Calculated properties

DFT-r2SCAN gives L12 Pt3Ga a total spin moment of 0.00 μB/formula unit.
HSEsol predicts that cubanite (CuFe2S3) in Pnma (remark: in its own antiferromagnetic order) has a net moment of 0.00 μB/formula unit.